Calculated properties

When AlB2-type HfB2 [P6/mmm, No. 191] is calculated with SevenNet-l3i5 (machine-learned potential), the cell volume V (Z = 1) is 29.90 Å³.
We ran r2SCAN on Al3C [P1, No. 1] and found that its unit cell volume is 1078 Å³ and its number of atoms in the cell is 80.
When BeCdSSe [Pmm2, No. 25] is calculated with r2SCAN+rVV10, the conventional cell volume (4 atoms) is 82.77 Å³.
We ran PET-OMAD-S (machine-learned potential) on PbFCl-type BaFI and found that its unit cell volume is 167.9 Å³ and its number of atoms in the cell is 6.
When GaAl5N6 [R3, No. 146] is calculated with PBEsol, the unit cell volume (hexagonal axes, 36 atoms) is 382.0 Å³ and the volume per atom is 10.61 Å³.
When LiPt [P-6m2] is calculated with PBE, the volume of the unit cell (Z = 1) is 27.82 Å³.
When Sc8Zr2LiZn [I4/mmm] is calculated with MACE-MPA-0 (machine-learned potential), the unit-cell volume (24 atoms) is 543.0 Å³.
We ran r2SCAN on SiTe2 [Pa-3] and found that its unit cell volume (12 atoms) is 313.8 Å³.
We ran r2SCAN+rVV10 on Sc2LiAl2 [P4/mbm, No. 127] and found that its unit cell volume is 201.3 Å³ and its number of formula units Z is 2.
When Ag2Cr2SiS6 [C2/m, No. 12] is calculated with r2SCAN (remark: not the ground state), the unit cell volume is 443.6 Å³ and the number of formula units Z is 2.
We ran r2SCAN+rVV10 on D019 Mg3Cd and found that its unit-cell volume is 169.3 Å³, its number of formula units Z is 2 and its volume per atom is 21.16 Å³.
When Ti3Ir2Cu2Al [Pmm2, No. 25] is calculated with PBEsol, the unit-cell volume is 114.8 Å³ and the number of atoms in the cell is 8.
When LaHg2 [P6/mmm, No. 191] is calculated with r2SCAN+D4, the conventional cell volume is 78.89 Å³ and the number of formula units Z is 1.
We ran r2SCAN on PtAuF6 [P-1, No. 2] and found that its conventional cell volume (8 atoms) is 111.4 Å³.
We ran MACE-MPA-0 (machine-learned potential) on NiCuAl [Cm, No. 8] and found that its unit-cell volume is 147.2 Å³ and its number of atoms in the cell is 12.
When LuFeI [P-3m1, No. 164] is calculated with r2SCAN+rVV10, the volume of the unit cell is 150.5 Å³ and the number of atoms in the cell is 6.